Simulation summary

compound  symmetry  system  functional  remark  result
Ga2Cu2Se3S  C2  Ga 2p core level, reference: gallium, in space group 64  r²SCAN  -  BE relative to the VBM 1117.52 eV; core-level ΔEb 1.12 eV; initial-state term of the binding energy shift ΔEB 0.37 eV; screening contribution to the core-level shift 0.75 eV
Cd2SrCl6  C2/m  -  r²SCAN  -  average volume per atom 28.9 Å³/atom
Co3FeMn4  Immm  -  r²SCAN  metallic, and in good metals electrons carry most of the heat  K/G 1.61; longitudinal elastic wave velocity (vl) 5.95 km s⁻¹; speed of sound (transverse waves) 3.47 km s⁻¹; average sound velocity 3.85 km s⁻¹; characteristic Debye temperature Θ 499 K; minimum lattice contribution to the thermal conductivity 1.4 W/m-K
Sn3Ba4O10  I4/mmm  CB electrons  HSE06 with spin–orbit coupling  -  maximum PF/τ at 300 K 2.7 ×10¹⁰ W/(m K² s); maximum PF/τ at 600 K 6.9 ×10¹⁰ W/(m K² s); maximum PF/τ at 900 K 11 ×10¹⁰ W/(m K² s)
C3H6BrLiN2  P2_1/c  -  r²SCAN+rVV10  -  hole mass along the b-axis 1.9 m_e; effective mass of holes at 4° to the bc-plane normal 4.7 m_e; m* of holes at 4° from the c-axis 7.2 m_e
U3Ba4LiO12  Im-3m  -  r²SCAN+U shifted to the HSE06 gap  -  direct absorption edge (α = 10 μm⁻¹) 5.77 eV; coefficient of direct absorption for 589 nm light 0.00 per μm; ideal solar cell efficiency η (thickness L = 0.5 μm, direct absorption) 0.0 %
Sn8AgCa2  P4/mmm  -  r²SCAN  -  avg. Bader charge (Ca) 1.34 e; avg. Bader charge (Ag) -0.31 e; avg. Bader charge (Sn) -0.30 e
RhBiSe  P213  -  HSE06  -  theoretical bandgap energy 0.72 eV
cubic perovskite cesium calcium fluoride  -  Na at the Ca position (Na_Ca), growth conditions most conducive to defect formation  r²SCAN with HSE06 band edges  further charges may be stable  formation energy with the Fermi level at midgap -1.70 eV
ScCmGe2O7  C2  -  r²SCAN  -  total magnetic moment 7 μB per formula unit; saturation magnetisation μ_0M_s 0.55 T
InPt6Ta  P4/mmm  -  r²SCAN  -  interband ε2 at 0.5 eV 7.9; interband ε2 at 0.75 eV 25; interband ε2 at 1 eV 28; interband ε2 at 1.25 eV 36; interband ε2 at 1.5 eV 43; interband ε2 at 2 eV 36
Zr4C3N  Pm-3m  -  r²SCAN  -  bulk modulus 241 GPa